DFT results

BS3Y4 [Cmmm] / r2SCAN / unit cell volume: 335.5 Å³ / number of atoms in the cell: 16 / volume per atom: 20.97 Å³
Se3Te5Zn8 [P3m1] / PET-OMAD-S (machine-learned potential) / cell volume V: 414.2 Å³ / number of formula units Z: 1 / volume per atom: 25.89 Å³
B2BeF8 [I-42d] / r2SCAN / unit cell volume: 659.1 Å³ / number of formula units Z: 4
Mo6Pt7 [R-3m] / EAM (force field) / unit cell volume (hexagonal axes, Z = 3): 616.8 Å³
B6Ni22Zn [Fm-3m] / PBEsol / unit cell volume (116 atoms): 1101 Å³ / volume per atom: 9.490 Å³
BaO4SrZr [Cmcm] / rigid-ion Morse (force field) / unit cell volume: 460.9 Å³ / number of formula units Z: 4
RhRu2Sc3 [P4/mmm] / r2SCAN / unit cell volume: 98.04 Å³ / number of formula units Z: 1
NiO3Sr [P6_3mc] / r²SCAN+rVV10 / unit cell volume (Z = 2): 117.4 Å³ / volume per atom: 11.74 Å³
Ag5Hg2In5O48S12 [P2/m] / HSE06 / unit cell volume (72 atoms): 1045 Å³
Al3BGa2N12Sc6 [P31m] / SevenNet-0 (machine-learned potential) / conventional cell volume: 293.5 Å³ / number of atoms in the cell: 24
Gd2Sb4Zn [P-4m2] / r2SCAN / volume of the unit cell (Z = 1): 186.9 Å³
Ca3Ge5P6Sn [Cm] / PBEsol / cell volume V: 623.1 Å³ / number of atoms in the cell: 30 / volume per atom: 20.77 Å³
MoS8WZr2 [P3m1] / PBE+D3(BJ) / unit-cell volume (12 atoms): 232.2 Å³ / volume per atom: 19.35 Å³
GaIn3Se6 [R3] / r2SCAN / conventional cell volume (hexagonal axes): 742.0 Å³ / number of formula units Z: 3
Cl2ILi3 [I4/mmm] / PBEsol+D3(BJ) / volume of the unit cell (Z = 2): 226.5 Å³ / volume per atom: 18.87 Å³
AlCa2CrO5 [Ima2] / r²SCAN+U / unit-cell volume: 423.4 Å³ / number of atoms in the cell: 36
AgBaCuGeSn [Imm2] / r2SCAN / unit cell volume: 235.2 Å³ / number of formula units Z: 2 / volume per atom: 23.52 Å³
Al4As4SeZn [R3m] / MACE-MPA-0+D3(BJ) (machine-learned potential) / volume of the conventional unit cell (hexagonal axes, Z = 3): 681.9 Å³
Pb5Se4Te [C2/m] / PBEsol / cell volume: 585.2 Å³ / number of formula units Z: 2
LiInSiTeSe3 [P1] / r²SCAN+rVV10 / conventional cell volume (Z = 1): 195.7 Å³
Bi2CaOS3 [Cm] / r2SCAN / cell volume V: 350.6 Å³ / number of atoms in the cell: 14
ScCu4Zn [F-43m] / LDA+U / volume of the conventional unit cell (Z = 4): 308.9 Å³
ScZrGa4 [Imm2] / r2SCAN / volume of the conventional unit cell (12 atoms): 210.2 Å³
CN5Si3Ti3 [P3m1] / MACE-MPA-0 (machine-learned potential) / volume of the conventional unit cell (12 atoms): 125.0 Å³
InLaN8Sc6 [C2/m] / r2SCAN / unit cell volume (32 atoms): 403.7 Å³ / volume per atom: 12.61 Å³
cubic ClNaO4 [F-43m] / r2SCAN / unit-cell volume (Z = 4): 381.6 Å³ / volume per atom: 15.90 Å³
C2HfSi [P6_3mc] / SevenNet-0 (machine-learned potential) / cell volume: 102.5 Å³ / number of formula units Z: 2
Ba4CuPd2 [Cm] / r2SCAN / volume of the unit cell: 1012 Å³ / number of atoms in the cell: 28
Eu2Mo3O10(SeO3)2·H2O [P21/m] / r2SCAN / cell volume: 702.0 Å³ / number of formula units Z: 2
AuGaMgY [F-43m] / MACE-MPA-0 (machine-learned potential) / cell volume: 331.3 Å³ / number of formula units Z: 4
AgGe2AsP2 [Cc] / r2SCAN / conventional cell volume (Z = 4): 522.4 Å³
Cd2Hg6S5Se3 [P3m1] / PBEsol / unit cell volume: 425.8 Å³ / number of formula units Z: 1 / volume per atom: 26.61 Å³